monoclinic HfO2, substitutional nitrogen on the oxygen site paired with copper in an interstitial position | HSE06 | E_bind for N(O)[2+] + Cu(i)[2+] → (N(O)-Cu(i))[4+] (isolated defects minus complex): -0.67 eV | E_bind for N(O)[0] + Cu(i)[2+] → (N(O)-Cu(i))[2+] (isolated defects minus complex): 0.65 eV | E_bind for N(O)[-] + Cu(i)[2+] → (N(O)-Cu(i))[+] (isolated defects minus complex): 0.63 eV | E_bind for N(O)[-] + Cu(i)[+] → (N(O)-Cu(i))[0] (isolated defects minus complex): 0.83 eV
ordered Hf0.5Zr0.5O2 in Pc, substitutional magnesium on the hafnium site paired with substitutional strontium on the hafnium site, ordered alloy structure | HSE06 (remark: the host may rearrange around Mg_Hf(0)) | E_bind for neutral pair from neutral constituents (isolated defects minus complex): 1.35 eV
bixbyite In2O3 in Ia-3, Si on In's site next to interstitial F | r2SCAN (remark: the host may rearrange around Si_In–F_i(+1); Si_In–F_i can rearrange into a lower defect; F_i can rearrange into a lower defect) | E_bind for Si(In)[+] + F(i)[0] → (Si(In)-F(i))[+] (isolated defects minus complex): 0.92 eV
β-N4Si3, substitutional magnesium on the silicon site paired with oxygen in an interstitial position | HSE06 (remark: Mg_Si–O_i(+1) can rearrange into a lower defect; Mg_Si–O_i can rearrange into a lower defect) | E_bind for EF at the VBM (isolated defects minus complex): 1.62 eV
4H-CSi in P6_3mc, antisite silicon on the carbon sublattice paired with substitutional vanadium on the silicon site | HSE06 | E_bind for EF at the VBM (isolated defects minus complex): 1.67 eV | E_bind for EF at midgap (isolated defects minus complex): 0.79 eV | E_bind for EF at the CBM (isolated defects minus complex): 0.55 eV | E_bind for neutral pair from neutral constituents (isolated defects minus complex): 0.79 eV